First-principles data

geikielite (MgTiO3) in R-3 | PBEsol | unit cell volume (hexagonal axes) 306.1 Å³ | number of formula units Z 6 | volume per atom 10.20 Å³
Cl₆Cs₂Ta in Fm3̄m, No. 225 | PBE | unit cell volume (36 atoms) 1198 Å³